DFT results

Within DD-RSH-CAM, as a correction to r²SCAN+rVV10, the orthorhombic zinc silicon nitride(100) surface (Pna21) is found to have a surface IP (DD-RSH-CAM) of 7.40 eV and a surface DD-RSH-CAM electron affinity of 1.79 eV.